Li2ZnGeS4 (Pc), Sn substituting for Ge, 1 in 4; r2SCAN meta-GGA; ΔE_sub: -0.04 eV
ilmenite-type ZnGeO3 (R-3), Pd substituting for Zn, 1 in 8; r2SCAN meta-GGA; ΔE_sub: 3.45 eV
PbZrO3 (Pbam), Hf substituting for Zr, 1 in 8; N12 (remark: doubtful: it includes the strain energy of another functional's geometry); ΔE_sub: -0.38 eV
Cr3Si-type Nb3Si, Sb at the Si position (Sb_Si), 1/8 substitution; SG4 (remark: doubtful: it includes the strain energy of another functional's geometry); ΔE_sub: 0.44 eV
monoclinic LiSn2BiSe4 (P2/m), Hf at the Bi position (Hf_Bi), 1/4 substitution; PET-OMAD-S (machine-learned potential); ΔE_sub: -2.08 eV
tetragonal BeZn3Te4 (I-42m), Bi at the Te position (Bi_Te), 1/16 substitution; DFT (PBEsol); ΔE_sub: 1.85 eV
trigonal Ba3ScPb2O9 (P-3m1), Sb at the Pb position (Sb_Pb), 1/4 substitution; AM05 (remark: doubtful: it includes the strain energy of another functional's geometry); ΔE_sub: -4.29 eV
zinc silicate phase II, Bi at the Zn position (Bi_Zn), 1/8 substitution; DFT (PBEsol); ΔE_sub: 3.22 eV
B2 TiCo, Bi at the Co position (Bi_Co), 1/16 substitution; AM05 (remark: doubtful: it includes the strain energy of another functional's geometry); ΔE_sub: 2.39 eV